Computed values

* Ba2ZnO3(001)/CuSbS2(001) heterostructure: r²SCAN+rVV10 with HSE06 band edges valence offset (film less substrate) -1.58 eV, conduction offset (film less substrate) 1.25 eV